{"formula": "C26H28CdN4O8", "sg": "P-1", "xc": "r²SCAN+rVV10", "incompressibility [GPa]": 21}
{"formula": "GaAl2N3", "sg": "Cm, #8", "xc": "r²SCAN+rVV10", "incompressibility [GPa]": 209}
{"formula": "Mo3Si4", "sg": "I4/mmm, #139", "xc": "r2SCAN", "incompressibility [GPa]": 227}
{"formula": "PdPt2Te4", "sg": "C2/m, #12", "xc": "r2SCAN", "incompressibility [GPa]": 74}
{"formula": "Hf6Os7Al16", "sg": "Fm-3m", "xc": "r2SCAN", "incompressibility [GPa]": 176}
{"formula": "ScTi3N4", "sg": "P63/mmc", "case": "on the lattice of YTi3N4", "xc": "PBEsol", "incompressibility [GPa]": 211}
{"formula": "Y3Ir2PdAl3", "sg": "P-62m, #189", "xc": "r2SCAN", "incompressibility [GPa]": 119}
{"formula": "BaPd2S4", "sg": "P2_1/m, #11", "xc": "r2SCAN", "incompressibility [GPa]": 52}
{"formula": "Ta3VRu2", "sg": "Cmmm, #65", "xc": "r2SCAN", "incompressibility [GPa]": 254}
{"formula": "Y4HfIr5", "sg": "P4/mmm, #123", "xc": "r2SCAN", "incompressibility [GPa]": 151}
{"formula": "Y2Ga3", "sg": "I4/mmm", "xc": "r2SCAN", "incompressibility [GPa]": 69}
{"formula": "GdAu", "sg": "Cmcm", "xc": "r2SCAN", "incompressibility [GPa]": 85}